DFT results

Compound & Space group & Case & Theory & Result \\
\hline
mullite-type YMn2O5 & - & neutral V(Y) center, Y-rich chemical potentials & r2SCAN+U & change in total magnetic moment 3 μB \\
monoclinic Ti$_{2}$CoRhAs$_{2}$ & Pm, monoclinic & - & DFT-r2SCAN & formation energy per atom -0.92 eV atom⁻¹ \\
monoclinic IrBiP & P2$_{1}$/c, monoclinic & - & DFT-r2SCAN & modulus of rigidity (G) 88.7 GPa; tensile modulus 220 GPa; Poisson coefficient 0.24; mass density 12 g cm⁻³; bulk modulus 141 GPa; elastic anisotropy (universal index) 0.40 \\
monoclinic Sm$_{3}$Ru$_{2}$Ge$_{4}$ & C2/m, monoclinic & - & DFT-r2SCAN & compression modulus 105 GPa \\